DFT results

Q: What does PBEsol+DMFT give for HfNbN₂ in Pmma, orthorhombic?
A: The electronic heat capacity coefficient γ is 3.940 mJ/(mol K²).

Task: estimate the PBEsol+DMFT result for CrAl₃Ga in R3̄m, rhombohedral.
Answer: electronic heat capacity coefficient γ 0.580 mJ/(mol K²)

Task: estimate the PBEsol+DMFT result for Sr2TiNbO6 in C2/m.
Answer: electronic heat capacity coefficient γ 8.03 mJ/(mol K²)

Q: What does PBEsol+DMFT give for tetragonal rutile vanadium dioxide (VO2) (at 4.5 GPa)?
A: The electronic heat capacity coefficient γ is 18.759 mJ/(mol K²).